| crystal | symmetry | case | theory | remark | result |
|---|---|---|---|---|---|
| MoNiRh2 | Pmmn | - | r2SCAN meta-GGA | metallic, and in good metals electrons carry most of the heat | Pugh ratio (K/G) 2.55; longitudinal elastic wave velocity (v_l) 6.13 km s⁻¹; transverse elastic wave velocity v_t 3.11 km s⁻¹; average speed of sound 3.49 km s⁻¹; Debye temperature 439 K; κ_ph,min 1.2 W/mK |
| SrCaCu(PO4)2 | P-1, no. 2 | - | r²SCAN+U | - | E_form -2.7 eV/atom |
| Sc3CrB7 | Cmcm, no. 63 | - | r2SCAN meta-GGA | metallic, and in good metals electrons carry most of the heat | Pugh ratio (K/G) 1.00; longitudinal elastic wave velocity (v_l) 10.6 km s⁻¹; transverse elastic wave velocity v_t 6.95 km s⁻¹; average speed of sound 7.61 km s⁻¹; Debye temperature 1053 K; κ_ph,min 2.9 W/mK |
| CuAu-ordered copper aluminium disulphide | - | sulfur vacancy defect (v_S) | r²SCAN with HSE06 band edges | - | emission linewidth at 300 K for hole capture by the -1 charge state 0.31 eV |
| CoPd2Zn | P4mm | +1.5% biaxial strain in the (001) plane, other dimensions held | HSE06 hybrid DFT | - | net magnetic moment μ 0.6 μ_B/atom |
| Pd2InS3 | P-3m1 | - | HSE06 hybrid DFT | - | density of states within about 0.4 eV of the Fermi energy 0.336 states/eV per atom |
| La2Cu3In | Fmmm, no. 69 | - | r2SCAN meta-GGA | - | plasma frequency 3.16 eV; v_F,rms 3.10 ×10⁵ m/s; ρλ 17.4 ×10⁻¹⁶ Ω m²; ω_p,min 2.39 eV; largest principal plasma frequency 3.50 eV; electrical resistivity times electron mean free path (ρ·λ) for transport along the best axis 14.1 ×10⁻¹⁶ Ω m² |
| Sc4PdZn2In | R-3m, no. 166 | - | r2SCAN meta-GGA | - | elastic modulus c11 152 GPa; elastic modulus c12 64.6 GPa; elastic modulus c13 45.0 GPa; elastic modulus c33 172 GPa; elastic modulus c44 38.2 GPa; elastic modulus c14 -16.4 GPa |